Computed values

AlIn2GaPAs3 (space group Cm) was studied in DFT-r2SCAN, where its average distance d_avg from In to the 4 nearest atoms equals 2.583 Å and its average distance d_avg from Al to the 4 nearest atoms equals 2.457 Å.